tetragonal GaIrPdTi (space group I-4m2, No. 119) by r2SCAN -> energy above the hull (EAH) 21 meV/atom, cohesive energy per atom 5.47 eV atom⁻¹, DOS at the Fermi level 0.15 per eV per atom, band-structure Sommerfeld coefficient γ_band 1.36 mJ/(mol K²), calculated density 11.93 g/cm^3, formation energy E_f calculated with spin–orbit coupling (SOC) -0.777 eV atom⁻¹
orthorhombic Ca5N5Ta (space group Pbcm, No. 57) by r2SCAN -> phonon entropy at 50 K 12 J/(mol K), phonon entropy at 100 K 55 J/(mol K), phonon entropy at 200 K 154 J/(mol K), phonon entropy at 298 K 236 J/(mol K), phonon entropy at 600 K 406 J/(mol K), phonon entropy at 1000 K 541 J/(mol K)
trigonal FeIrO6Sr (space group P312, No. 149) by r2SCAN+U -> Cv (T = 50 K) 32.4 J/(mol K), Cv (T = 100 K) 76.5 J/(mol K), Cv (T = 200 K) 138.6 J/(mol K), Cv (T = 298 K) 172.8 J/(mol K), Cv (T = 600 K) 208.8 J/(mol K), Cv (T = 1000 K) 218.7 J/(mol K)
hexagonal Mg5Pd2 (space group P6_3/mmc, No. 194) by r2SCAN -> energy above the hull (EAH) 0.0 meV/atom, cohesive energy per atom 2.86 eV atom⁻¹, DOS at the Fermi level 0.38 per eV per atom, band-structure Sommerfeld coefficient γ_band 6.23 mJ/(mol K²), calculated density 4.20 g/cm^3